Computed values

CoO2 (I-42d, no. 122) by r²SCAN linear response, mean field => T_N^MFA (linear response) 2593 K
Rb2Cr3S4 (Cm), transition: Néel by PBE+U linear response, mean field => T_N^MFA (linear response) 506 K
RbNiF4 (P4/mmm) by r²SCAN linear response, mean field => T_N^MFA (linear response) 117 K
Ca3Fe2O5Br2 (I4mm, no. 107) by r²SCAN linear response, mean field => T_N^MFA (linear response) 1054 K
Rb2NiPdF6 (P4/mmm, no. 123), transition: Néel by r²SCAN linear response, mean field => T_N^MFA (linear response) 718 K
Li2ReO3 (C2/m, no. 12), transition: Néel by PBE linear response, mean field => T_N^MFA (linear response) 581 K
Li3Cu3O4 (Cmmm, no. 65) by r²SCAN linear response, mean field => T_N^MFA (linear response) 379 K
rock-salt CoO (Fm-3m), transition: Néel by r²SCAN linear response, mean field => T_N^MFA (linear response) 490 K